Calculated properties

crystal & space group & functional & r2SCAN-calculated energy of nondissociative adsorption of H$_2$ [eV] \\
\hline
Ga$_8$O$_5$(BO$_4$)(BO$_3$)$_3$ (010) & Cm, No. 8 & r2SCAN & -0.22 \\
ilmenite CdTiO$_3$ (01$\bar{1}$2) & - & r2SCAN & -0.14 \\